DFT results

Q: What does r²SCAN+U give for Cu3Co9O16 (space group No. 8)?
A: The heat of formation is -1.14 eV/atom.

Q: What does PET-MAD-S 1.6 (machine-learned potential) give for Mg2SeTe (space group No. 166)?
A: The heat of formation is -1.20 eV/atom.